Computed values

With r²SCAN, we obtain for H1 La1 Se1 (space group P63/mmc, #194) a band center ε_4p − E_VBM of occupied Se states of -1.34 eV.
Calculations on FeSi-type RuGe with BLYP yield a formation energy from the elements of -0.08 eV/atom.
With r2SCAN+rVV10, we obtain for NaAgCdSe2 (space group P3m1) a distance to the convex hull of 13 meV/atom, an atomization energy per atom of 2.92 eV/atom and a mass density of 5.66 g/cm3.
With HSE06, we obtain for iridium replacing zinc in IGZO (ZnInGaO4) (space group R3m, #160) (remark: further charges may be stable) an E_ZPL (hole capture, initial charge +1) of 1.83 eV, a lattice reorganization energy λ (h⁺ capture, initial q = +1) of 1.06 eV, a mean energy of the phonons coupled to hole capture by a centre of charge +1 of 62 meV, a Huang–Rhys factor S (lower bound, hole capture, q = +1) of 17.1, a classical hole capture barrier from the configuration coordinate diagram (initial charge +1) of 0.14 eV and a free-to-bound emission peak (radiative hole capture, initial q = +1) of 0.78 eV.
With r2SCAN+rVV10, we obtain for C10H18BaN2O18 (space group C2/m, #12) an effective mass of electrons of 3.70 m₀.
Calculations on TlIBr (space group I4/mmm) with r2SCAN+rVV10 yield a bulk modulus K of 15 GPa.
Calculations on the Mg-Cu-Ga compound MgCu8Ga3 (space group P3m1, #156) with r²SCAN yield an imaginary dielectric function ε2 (interband only) at 3 eV of 11 and an imaginary dielectric function ε2 (interband only) at 5 eV of 6.3.
With r2SCAN+rVV10, we obtain for amorphous C50H31Si19 at 1.668 g/cm³ (remark: a learned potential made the glass; this method failed its lab check; its conductivities tend to be low) a κAF(600 K) of 0.659 W/mK.
With r2SCAN with HSE06 band edges, we obtain for carbon replacing oxygen in orthorhombic dibarium silicate (site 4c at 0.49 0.25 0.58) a number of singly occupied orbitals in the +4 charge state of 0.00, a number of singly occupied orbitals in the +2 charge state of 0.00, a number of singly occupied orbitals in the +1 charge state of 1, a number of singly occupied orbitals in the 0 charge state of 2 and a number of singly occupied orbitals in the -1 charge state of 1.
Calculations on B1 Nb4 Se5 (space group C2/m, #12) with r²SCAN (remark: metallic, and in good metals electrons carry most of the heat) yield a B/G ratio of 1.40, a longitudinal sound velocity of 4.68 km/s, a S-wave velocity VS of 2.83 km/s, an average elastic wave velocity vm of 3.13 km/s, a Debye temperature θD of 345 K and a κph,min of 0.79 W/mK.
With r²SCAN, we obtain for Ag2 S4 Sb1 Te1 (space group C2/c, #15) a Fermi-level density of states of 0.37 per eV per atom.
With r2SCAN+rVV10, we obtain for a film of SmSF(001) (P4/nmm) on cesium lead chloride (100) (Pm-3m) a work of separation of 0.653 J/m^2, a shortest nearest-neighbor distance across the interface of 2.66 Å and an interfacial dipole of 1.61 eV.